DFT results

AuRb$_3$Br$_2$ in Immm by PBEsol => ε$_s$ 6
Ba$_2$H$_3$I in P$\bar{3}$m1 by r2SCAN => ε$_s$ 11
Nb$_2$LuYO$_8$ in C2 by PBEsol => ε$_s$ 21
Li4BaSb2 in R-3m by PBEsol (remark: doubtful) => ε$_s$ 19
ordered Ba$_{0.5}$Sr$_{0.25}$Ca$_{0.25}$Se in P2/m by r²SCAN and r²SCAN+rVV10 => ε$_s$ 12
gahnite (Al$_2$ZnO$_4$) by PBE => ε$_s$ 9; vs measured: static permittivity = 8.5 (spinel, ceramic, at microwave frequency)
SnBrCl in Pnma by r²SCAN and r²SCAN+rVV10 => ε$_s$ 40
CuGa2AsSe2 in Cmc21 by r2SCAN => ε$_s$ 15
V$_2$ZnSrO$_7$ in P2$_1$/c by r2SCAN => ε$_s$ 10
YN in P6$_3$/mmc by r2SCAN => ε$_s$ 36
ScAl4Sb5 in I-4 by r2SCAN => ε$_s$ 12
Cr$_4$InCuSe$_8$ in F$\bar{4}$3m by r²SCAN+U and HSE06 => ε$_s$ 12